Computed values

| Formula | Symmetry | System | Method | Remark | Result | experiment |
|---|---|---|---|---|---|---|
| Y3RhIn3Sn2 | P-62m | - | r²SCAN | - | average Bader volume per Y atom 17.4 Å³; average Bader volume per Rh atom 24.1 Å³; average Bader volume per In atom 23.9 Å³; average Bader volume per Sn atom 34.2 Å³ | - |
| TiNi15Si24 | P3m1 | - | r²SCAN | - | mean atomic volume 13.2 Å³/atom | - |
| Au$_{3}$SbS$_{3}$ | R3c | - | r²SCAN | - | dE_g/dP -149 meV/GPa; calculated volume deformation potential of the band gap a$_{V}$ 4.71 eV; calculated V(∂E$_{g}$^dir/∂V) 3.79 eV; B 31.5 GPa | - |
| Si5As2 | C2/m | temperature: 300 | Boltzmann equation in the hybrid HSE06 | - | mean phonon thermal conductivity at room temperature from Boltzmann transport with the HSE06 hybrid functional 33.13 W/mK; smallest eigenvalue of κ$_{lat}$ (HSE06, phonon BTE, T = 300 K) 17.92 W/mK; anisotropy factor κ$_{lat}$(max)/κ$_{lat}$(min) at room temperature from the BTE with the HSE06 hybrid functional 3.24; average phonon broadening relative to mode frequency at room temperature from the BTE with the HSE06 hybrid functional 0.40 %; relative weight of the Wigner coherence term in κ$_{lat}$ at room temperature (BTE with the HSE06 hybrid functional) 0.00 % | - |
| KCuSe | P6$_{3}$/mmc | T = 300 K | r²SCAN | - | median v$_{g}$ (heat carriers, lowest-κ direction) 1.6 km/s; median phonon lifetime (heat-carrying modes, minimum-κ direction) 8.9 ps | - |
| ScHfZnGa | F$\bar{4}$3m | - | r²SCAN | - | ħω_p 3.05 eV; square root of the mean-square Fermi velocity 3.90 ×10⁵ m/s; figure of merit ρ$_{0λ}$ 23.1 ×10⁻¹⁶ Ω m² | - |
| Ba$_{8}$Mg | I4/mmm | - | r²SCAN | - | mass per unit volume 3.40 g/cm3 | - |
| K$_{2}$AgSbS$_{4}$ | Pnn2 | K vacancy (V$_{\mathrm{K}}$), Wyckoff position 2b at (0, 0.5, 0.34), most favourable chemical potential limit for the defect | r²SCAN+rVV10 with HSE06 band edges | further charges may be stable | defect formation enthalpy with the Fermi energy at midgap 0.29 eV | - |
| C | Fd$\bar{3}$m | Gd on a lattice site (Gd$_{\mathrm{C}}$) | r²SCAN with HSE06 band edges | - | non-4f unpaired-electron count for net charge +2 1; non-4f unpaired-electron count for net charge 0 1; non-4f unpaired-electron count for net charge -1 0.00 | - |
| Sm$_{2}$CoScO$_{6}$ | P2$_{1}$/c | O vacancy (V$_{\mathrm{O}}$), Wyckoff 4e, x = 0.33, y = 0.03, z = 0.24 | r²SCAN with HSE06 band edges | further charges may be stable | number of unpaired electrons (q = +1) 1; number of unpaired electrons (q = 0) 0.00 | - |
| YAgCuIn | F$\bar{4}$3m | - | vdW-DF3-opt1 | - | calculated bandgap 0.00 eV | - |
| CaAl2O4 | Pmmn | - | r²SCAN | - | formation energy per atom -3.31 eV atom⁻¹ | CaAl2O4 (P21/c): formation enthalpy -3.445 eV/atom (298 K) |
| LaMgCo$_{2}$Ge$_{2}$ | P4mm | - | r²SCAN | - | R(450 nm) 42 %; R(550 nm) 44 %; R(633 nm) 47 %; R(650 nm) 47 % | - |
| LaGaSe$_{2}$ | Cm | T = 300 K | r²SCAN+rVV10 | - | 50% thermal conductivity accumulation frequency 42 cm-1; 90% thermal conductivity accumulation frequency 104 cm-1 | - |
| TiFeCo$_{2}$ | Fm$\bar{3}$m | - | r²SCAN | - | formation energy per atom -0.31 eV atom⁻¹ | - |
| PtGaO4 | I41md | - | r²SCAN | - | mean Bader effective charge Q$_{B}$ of Pt 1.88 e; mean Bader effective charge Q$_{B}$ of Ga 2.05 e; mean Bader effective charge Q$_{B}$ of O -0.98 e | - |